Simulation summary

Calculations on cubic GeTiO3 with MACE-MPA-0 (machine-learned potential) yield a unit-cell volume of 58.85 Å³ and a number of formula units Z of 1. Calculations on Co6NiTa2Si2 (space group P3m1) with SevenNet-l3i5 (machine-learned potential) yield a volume of the unit cell (11 atoms) of 136.8 Å³ and a volume per atom of 12.44 Å³. With PET-OMat-S (machine-learned potential), we obtain for NbFeO3 (space group R-3) a conventional cell volume (hexagonal axes) of 350.4 Å³, a number of formula units Z of 6 and a volume per atom of 11.68 Å³. Calculations on Zr15N16 (space group P-1) with r2SCAN meta-GGA yield a unit cell volume of 382.5 Å³ and a number of atoms in the cell of 31. Calculations on CdK2FCl3 (space group Immm) with SevenNet-l3i5 (machine-learned potential) yield a volume of the conventional unit cell of 384.0 Å³ and a number of atoms in the cell of 14. With r2SCAN meta-GGA, we obtain for ZnMg2GeO4 (space group C2/m) a volume of the unit cell (Z = 2) of 166.7 Å³ and a volume per atom of 10.42 Å³. Calculations on Al3CoPt2 (space group P4/mmm) with DFT (PBEsol) yield a volume of the conventional unit cell of 79.62 Å³ and a number of atoms in the cell of 6. With MACE-MPA-0 (machine-learned potential), we obtain for ZnNiRhAl (space group Imm2) a cell volume (Z = 2) of 104.1 Å³ and a volume per atom of 13.01 Å³. Calculations on Ta4HfC4As (space group P63/mmc) with r2SCAN meta-GGA yield a conventional cell volume of 250.8 Å³ and a number of atoms in the cell of 20. Calculations on Rb3Mn2Fe2S6 (space group C2/m) with r2SCAN meta-GGA yield a unit cell volume of 664.8 Å³ and a number of formula units Z of 2. With r2SCAN meta-GGA, we obtain for SnRb (space group I41/acd) a cell volume V of 2712 Å³, a number of atoms in the cell of 64 and a volume per atom of 42.38 Å³. With r²SCAN+D3, we obtain for HfSe3 (space group P21/m) a cell volume of 188.5 Å³, a number of atoms in the cell of 8 and a volume per atom of 23.56 Å³. With HSE06 hybrid DFT, we obtain for Mg2ZnN2 (space group R-3m) a cell volume V (hexagonal axes) of 206.7 Å³ and a number of atoms in the cell of 15. With r2SCAN meta-GGA, we obtain for PbCs2Ge (space group Ibca) a cell volume (Z = 16) of 2819 Å³. With r²SCAN+U, we obtain for n = 3 Ruddlesden-Popper Ti3Ca4O10 a unit-cell volume of 795.6 Å³ and a number of formula units Z of 4. Calculations on SrIrIn2 (space group Cmcm) with DFT (PBEsol) yield a volume of the unit cell of 375.5 Å³, a number of atoms in the cell of 16 and a volume per atom of 23.47 Å³.